DFT results

Task: estimate the HSE06 result for an interstitial H atom in Dion–Jacobson CsBa2Ta3O10.
Answer: (+/0) thermodynamic transition level above the valence band edge 3.38 eV and (+/0) thermodynamic transition level below the conduction band edge 0.00 eV

Task: estimate the r2SCAN result for Mg2ZnAl9 (P4/mmm, #123).
Answer: Fermi-level density of states 0.36 per eV per atom

Q: What does r²SCAN+rVV10 give for La5Sn3 (P6_3/mcm, #193)?
A: The maximum on-site magnetic moment is 0.32 μ_B, the J_s is 0.12 T, the Fermi-level spin polarization magnitude is 59 % and the energy advantage of parallel spin alignment over the best alternative arrangement is 22 meV per magnetic atom.

Q: What does r2SCAN give for Tl3Ag(SeO4)2 (P-3m1, #164)?
A: The energy above the hull (EAH) is 13 meV atom⁻¹, the cohesive energy per atom is 3.44 eV per atom, the calculated density is 6.98 g/cm³ and the E_form (SOC) is -0.761 eV per atom.

Task: estimate the r2SCAN result for La2NiPt4Ga3 (P-4m2).
Answer: CIELAB lightness L* 79, CIELAB a* 3, CIE 1976 b* coordinate 10 and chroma in the CIE L*a*b* colour space 10

Task: estimate the r²SCAN+rVV10 result for cubic VN(100) on top of hexagonal MgMoN2(10-12) (remark: this method failed a lab check: work of separation).
Answer: interface separation energy 2.48 J/m^2

Task: estimate the r2SCAN result for YIr3P (I4mm, #107).
Answer: interband part of Im ε(ω) at a photon energy of 3 eV 15 and interband part of Im ε(ω) at a photon energy of 5 eV 8.0

Q: What does r2SCAN give for Sc5In (Cmmm, #65)?
A: The B_0 is 62 GPa.

Q: What does HSE06 give for H on N's site in amorphous AlN (mean over sites, Fermi level at the valence band's top, against H2 molecules and N2 molecules) (remark: this method failed its lab check in oxides; a learned potential made the glass)?
A: The defect formation enthalpy in charge state +2 is -0.08 eV, the defect formation enthalpy in charge state +1 is 1.98 eV and the defect formation enthalpy in charge state 0 is 3.57 eV.

Q: What does HSE06 with spin–orbit coupling give for conduction-band electrons in InSnF3 (Cm, #8)?
A: The absolute Seebeck coefficient S(T = 600 K) at doping level N = 1e+18 cm⁻³ is -689 μV/K, the absolute Seebeck coefficient S(T = 600 K) at doping level N = 1e+19 cm⁻³ is -491 μV/K, the absolute Seebeck coefficient S(T = 600 K) at doping level N = 1e+20 cm⁻³ is -297 μV/K and the absolute Seebeck coefficient S(T = 600 K) at doping level N = 1e+21 cm⁻³ is -122 μV/K.

Q: What does r2SCAN give for Ta2Ru5AlB2 (P4/mbm, #127)?
A: The density of states at the Fermi level with spin-orbit coupling is 0.39 per eV per atom and the cohesive energy including spin-orbit coupling is 6.81 eV per atom.

Q: What does r²SCAN+rVV10 give for BiIn2O3F3 (P2_12_12, #18)?
A: The energy relative to competing phases is 30 meV atom⁻¹.